With r2SCANh, we obtain for Ag2In2GeSe6 (Cc, No. 9) a volume of the unit cell (Z = 4) of 1180 Å³.